formula, space group, method, result
Ge3Te4, R-3m, r²SCAN+rVV10, unscreened Drude plasma energy 4.31 eV; unscreened plasma energy (minimum over polarisation directions) 3.44 eV; solar absorptance at zero transmittance 44 %; visible transmittance T_vis at a film thickness of 10 nm 14 %; interband ε2 averaged over 800–2500 nm 17
Zn5Cu2Rh, "I4/mmm, #139", DFT-r2SCAN, unscreened Drude plasma energy 6.51 eV; unscreened plasma energy (minimum over polarisation directions) 5.06 eV; energy of the lowest plasmon mode 13.84 eV; −ε1/ε2 at 633 nm 1.1; solar absorptance at zero transmittance 30 %; visible transmittance T_vis at a film thickness of 10 nm 38 %
YHf2Cu4Si4, Immm, DFT-r2SCAN, unscreened Drude plasma energy 3.28 eV; unscreened plasma energy (minimum over polarisation directions) 2.71 eV; energy of the lowest plasmon mode 17.11 eV; solar absorptance at zero transmittance 49 %; visible transmittance T_vis at a film thickness of 10 nm 21 %; hyperbolic window width 0.00 eV
ScIr4Zn8, I4/mmm, DFT-r2SCAN, unscreened Drude plasma energy 5.29 eV; unscreened plasma energy (minimum over polarisation directions) 4.60 eV; energy of the lowest plasmon mode 13.76 eV; −ε1/ε2 at 633 nm 0.41; solar absorptance at zero transmittance 39 %; visible transmittance T_vis at a film thickness of 10 nm 45 %
SnScTe3, "P2_1/m, #11", r²SCAN+rVV10, unscreened Drude plasma energy 2.15 eV; unscreened plasma energy (minimum over polarisation directions) 1.54 eV; energy of the lowest plasmon mode 15.82 eV; solar absorptance at zero transmittance 64 %; visible transmittance T_vis at a film thickness of 10 nm 39 %; hyperbolic window width 0.00 eV
ZrPdAl, P63/mmc, DFT-r2SCAN, unscreened Drude plasma energy 4.94 eV; unscreened plasma energy (minimum over polarisation directions) 3.00 eV; energy of the lowest plasmon mode 15.65 eV; −ε1/ε2 at 633 nm 0.25; solar absorptance at zero transmittance 40 %; visible transmittance T_vis at a film thickness of 10 nm 25 %
Sc4GeC2S, "P-6m2, #187", DFT-r2SCAN, unscreened Drude plasma energy 3.47 eV; unscreened plasma energy (minimum over polarisation directions) 0.09 eV; energy of the lowest plasmon mode 0.93 eV; threshold photon energy ħω_ib for interband absorption 1.00 eV; photon-energy span of the clear window above the plasmon 0.08 eV; solar absorptance at zero transmittance 55 %
ZnSb, Imm2, r²SCAN+rVV10, unscreened Drude plasma energy 5.30 eV; unscreened plasma energy (minimum over polarisation directions) 1.91 eV; energy of the lowest plasmon mode 13.52 eV; solar absorptance at zero transmittance 50 %; hyperbolic window width 1.54 eV
La3CaAs4, "Pm-3m, #221", r²SCAN+rVV10, unscreened Drude plasma energy 2.85 eV; energy of the lowest plasmon mode 10.36 eV; solar absorptance at zero transmittance 67 %; visible transmittance T_vis at a film thickness of 10 nm 57 %; interband ε2 averaged over 800–2500 nm 7.9